First-principles data

Formula  Space group  Case  Functional  Remark  Result
Gd2IrTe  Cmcm  -  r2SCAN+rVV10  -  ρ 10.21 g/cm3; formation energy ΔE_cp relative to the most competing phases 48 meV atom⁻¹; cohesive energy per atom 5.84 eV per atom; Fermi-level density of states 0.45 per eV per atom
melt-quenched amorphous TiNbOx (Ti:Nb = 57:43)  -  -  r2SCAN+rVV10  a learned potential made the glass  mass density 4.16 g/cm3
Co5Ge3  P-62m  no spin  r²SCAN  -  ρ 8.91 g/cm3; cohesive energy per atom 4.31 eV per atom; Fermi-level density of states 0.883 per eV per atom
La7Ta3W4O30  R3  -  r2SCAN+rVV10  -  ρ 7.88 g/cm3; formation energy ΔE_cp relative to the most competing phases 9 meV atom⁻¹; cohesive energy per atom 7.23 eV per atom
Cs3RbLi2P2  Pm  -  HSE06  -  ρ 3.356 g/cm3; average nearest-neighbor distance 3.024 Å; lattice parameter along the a axis 6.603 Å; b-axis length 6.326 Å; length of lattice vector c 6.955 Å; lattice angle β of the conventional cell 107.5 deg
melt-quenched amorphous InWGaOx (In:W:Ga = 69:20:11)  -  -  r2SCAN+rVV10  a learned potential made the glass  mass density 6.817 g/cm3; E 91.6 GPa; avg. CN of cations 5.48; mean bond length ⟨d⟩ 2.076 Å; formation energy -1.95 eV per atom
melt-quenched amorphous TiBiGaOx (Ti:Bi:Ga = 54:30:16)  -  -  r2SCAN+rVV10  a learned potential made the glass  mass density 5.796 g/cm3; E 82.337 GPa; avg. CN of cations 5.363; mean bond length ⟨d⟩ 2.051 Å; formation energy -2.575 eV per atom
Co3Rh  Fm-3m  -  r²SCAN  -  ρ 9.65 g/cm3; formation energy ΔE_cp relative to the most competing phases 41 meV atom⁻¹; cohesive energy per atom 4.88 eV per atom; Fermi-level density of states 0.95 per eV per atom